crystal & symmetry & method & result \\
\hline
Tl$_2$NiIrO$_6$ & C2/m & hybrid DFT (HSE06) & sizes of the largest moments within atomic spheres (Ni) 1.71 μB; sizes of the largest moments within atomic spheres (Ir) 0.47 μB; sizes of the largest moments within atomic spheres (O) 0.11 μB \\
AlCrCl$_6$ & C2 & hybrid DFT (HSE06) & sizes of the largest moments within atomic spheres (Cr) 2.76 μB \\
AgTa$_2$O$_6$ & C2/m & hybrid DFT (HSE06) & sizes of the largest moments within atomic spheres (Ag) 0.53 μB \\
Cu$_2$RuO$_5$ & C2/m & hybrid DFT (HSE06) & sizes of the largest moments within atomic spheres (Ru) 0.77 μB; sizes of the largest moments within atomic spheres (Cu) 0.72 μB; sizes of the largest moments within atomic spheres (O) 0.22 μB \\
Rb2IrCl4F2 & C2/m, #12 & hybrid DFT (HSE06) & sizes of the largest moments within atomic spheres (Ir) 0.52 μB \\
K4OsO4 & I4/m & hybrid DFT (HSE06) & sizes of the largest moments within atomic spheres (Os) 0.85 μB; sizes of the largest moments within atomic spheres (O) 0.14 μB \\
Fe$_2$InSnO$_6$ & P1 & hybrid DFT (HSE06) & sizes of the largest moments within atomic spheres (Fe) 4.00 μB \\
Ba$_2$ReO$_3$N & Cmcm & hybrid DFT (HSE06) & sizes of the largest moments within atomic spheres (Re) 0.39 μB; sizes of the largest moments within atomic spheres (N) 0.10 μB \\